First-principles data

- Sr2Au3P in Pmm2: DFT-r2SCAN field gradient Vzz (P) -7.85 ×10²¹ V/m², field gradient's asymmetry (P) 0.18
- EuZnSbF in P4/nmm: DFT-r2SCAN field gradient Vzz (Eu) 7.10 ×10²¹ V/m², field gradient's asymmetry (Eu) 0.01, quadrupole coupling size (Eu) 155 MHz, highest NQR line (Eu) 46.5 MHz, field gradient Vzz (Zn) -1.37 ×10²¹ V/m², field gradient's asymmetry (Zn) 0.01
- AgZn6Ga2 in Immm: DFT-r2SCAN field gradient Vzz (Ag) -3.09 ×10²¹ V/m², field gradient's asymmetry (Ag) 0.42, field gradient Vzz (Ga) 5.47 ×10²¹ V/m², field gradient's asymmetry (Ga) 0.07, quadrupole coupling size (Ga) 22.6 MHz, highest NQR line (Ga) 11.3 MHz
- SrLa2SnN4 in Cmcm: DFT-r2SCAN field gradient Vzz (Sr) 1.44 ×10²¹ V/m², field gradient's asymmetry (Sr) 0.36, quadrupole coupling size (Sr) 10.6 MHz, highest NQR line (Sr) 1.75 MHz, field gradient Vzz (La) 7.65 ×10²¹ V/m², field gradient's asymmetry (La) 0.00
- BaSrCuZn in R3m: r2SCAN+rVV10 field gradient Vzz (Ba) -5.09 ×10²¹ V/m², field gradient's asymmetry (Ba) 0.00, quadrupole coupling size (Ba) 29.1 MHz, highest NQR line (Ba) 14.5 MHz, field gradient Vzz (Sr) -0.12 ×10²¹ V/m², field gradient's asymmetry (Sr) 0.00
- YSBr in Pmmn: r2SCAN+rVV10 field gradient Vzz (Y) -1.34 ×10²¹ V/m², field gradient's asymmetry (Y) 0.88, field gradient Vzz (S) 0.76 ×10²¹ V/m², field gradient's asymmetry (S) 0.84, quadrupole coupling size (S) 1.28 MHz, highest NQR line (S) 0.710 MHz
- Na2CoS2 in Ibam: DFT-r2SCAN field gradient Vzz (Na) -0.74 ×10²¹ V/m², field gradient's asymmetry (Na) 0.51, quadrupole coupling size (Na) 1.86 MHz, highest NQR line (Na) 0.967 MHz, field gradient Vzz (Co) 1.11 ×10²¹ V/m², field gradient's asymmetry (Co) 0.09
- Hf2WGa2 in P4/mbm: DFT-r2SCAN field gradient Vzz (Hf) -5.85 ×10²¹ V/m², field gradient's asymmetry (Hf) 0.27, quadrupole coupling size (Hf) 477 MHz, highest NQR line (Hf) 101 MHz, field gradient Vzz (W) 18.5 ×10²¹ V/m², field gradient's asymmetry (W) 0.00
- magnesium oxide (MgO) in P4_2/mnm: DFT-r2SCAN field gradient Vzz (Mg) 1.53 ×10²¹ V/m², field gradient's asymmetry (Mg) 0.06, quadrupole coupling size (Mg) 7.34 MHz, highest NQR line (Mg) 2.20 MHz, field gradient Vzz (O) -0.68 ×10²¹ V/m², field gradient's asymmetry (O) 0.66
- calcium nitride fluoride (Ca2NF) in R-3m: DFT-r2SCAN field gradient Vzz (Ca) 2.69 ×10²¹ V/m², field gradient's asymmetry (Ca) 0.00, quadrupole coupling size (Ca) 2.65 MHz, highest NQR line (Ca) 0.568 MHz, field gradient Vzz (N) 1.50 ×10²¹ V/m², field gradient's asymmetry (N) 0.00
- Ca2InAlO5 in Cmc2_1: DFT-r2SCAN field gradient Vzz (In) 5.65 ×10²¹ V/m², field gradient's asymmetry (In) 0.51, quadrupole coupling size (In) 105 MHz, highest NQR line (In) 17.2 MHz, field gradient Vzz (Al) 1.84 ×10²¹ V/m², field gradient's asymmetry (Al) 0.29
- YAgGa in C2/m: DFT-r2SCAN field gradient Vzz (Y) 2.31 ×10²¹ V/m², field gradient's asymmetry (Y) 0.47, field gradient Vzz (Ag) 7.65 ×10²¹ V/m², field gradient's asymmetry (Ag) 0.12, field gradient Vzz (Ga) 5.58 ×10²¹ V/m², field gradient's asymmetry (Ga) 0.28
- CoFeBr6 in C2/m: r2SCAN+U+rVV10 field gradient Vzz (Co) -15.1 ×10²¹ V/m², field gradient's asymmetry (Co) 0.03, quadrupole coupling size (Co) 153 MHz, highest NQR line (Co) 32.8 MHz, field gradient Vzz (Fe) 0.11 ×10²¹ V/m², field gradient's asymmetry (Fe) 0.79
- Sc2NiRu5B2 in P4/mbm: DFT-r2SCAN field gradient Vzz (Sc) -2.44 ×10²¹ V/m², field gradient's asymmetry (Sc) 0.75, quadrupole coupling size (Sc) 13.0 MHz, highest NQR line (Sc) 2.61 MHz, field gradient Vzz (Ni) -4.19 ×10²¹ V/m², field gradient's asymmetry (Ni) 0.00
- FePd5Ag2 in I4/mmm: DFT-r2SCAN field gradient Vzz (Fe) -1.57 ×10²¹ V/m², field gradient's asymmetry (Fe) 0.00, field gradient Vzz (Ag) -0.63 ×10²¹ V/m², field gradient's asymmetry (Ag) 0.00
- Ag2V3PoS6 in P-62m: DFT-r2SCAN field gradient Vzz (Po) 188 ×10²¹ V/m², field gradient's asymmetry (Po) 0.02
- SrCuSi in P6_3/mmc: DFT-r2SCAN field gradient Vzz (Sr) -4.08 ×10²¹ V/m², field gradient's asymmetry (Sr) 0.00, quadrupole coupling size (Sr) 30.1 MHz, highest NQR line (Sr) 5.01 MHz, field gradient Vzz (Cu) 2.30 ×10²¹ V/m², field gradient's asymmetry (Cu) 0.00
- Rh2CuInB in P4/mmm: DFT-r2SCAN field gradient Vzz (Rh) 3.71 ×10²¹ V/m², field gradient's asymmetry (Rh) 0.97, field gradient Vzz (Cu) -1.81 ×10²¹ V/m², field gradient's asymmetry (Cu) 0.00, quadrupole coupling size (Cu) 9.61 MHz, highest NQR line (Cu) 4.81 MHz
- CaGe2VO6 in C2/c: r2SCAN+U field gradient Vzz (Ca) -2.80 ×10²¹ V/m², field gradient's asymmetry (Ca) 0.75, quadrupole coupling size (Ca) 2.77 MHz, highest NQR line (Ca) 0.558 MHz, field gradient Vzz (Ge) -11.3 ×10²¹ V/m², field gradient's asymmetry (Ge) 0.59
- Hf4RuZn3 in P4/mmm: DFT-r2SCAN field gradient Vzz (Ru) -3.32 ×10²¹ V/m², field gradient's asymmetry (Ru) 0.00, quadrupole coupling size (Ru) 36.9 MHz, highest NQR line (Ru) 11.1 MHz
- Tl2ThSe3 in C2/m: r2SCAN+rVV10 field gradient Vzz (Th) -3.21 ×10²¹ V/m², field gradient's asymmetry (Th) 0.04, quadrupole coupling size (Th) 241 MHz, highest NQR line (Th) 72.3 MHz
- KPdNpSe3 in Cmcm: r2SCAN+rVV10 field gradient Vzz (K) 0.38 ×10²¹ V/m², field gradient's asymmetry (K) 0.61, quadrupole coupling size (K) 0.561 MHz, highest NQR line (K) 0.297 MHz
- Y3RhAu2Zn3 in P-62m: DFT-r2SCAN field gradient Vzz (Y) -1.82 ×10²¹ V/m², field gradient's asymmetry (Y) 0.34, field gradient Vzz (Rh) -1.59 ×10²¹ V/m², field gradient's asymmetry (Rh) 0.00, field gradient Vzz (Zn) 2.95 ×10²¹ V/m², field gradient's asymmetry (Zn) 0.06
- AgCd2GaSe4 in Pm: r2SCAN+rVV10 field gradient Vzz (Ag) 4.79 ×10²¹ V/m², field gradient's asymmetry (Ag) 0.57, field gradient Vzz (Ga) -5.19 ×10²¹ V/m², field gradient's asymmetry (Ga) 0.59, quadrupole coupling size (Ga) 21.4 MHz, highest NQR line (Ga) 11.3 MHz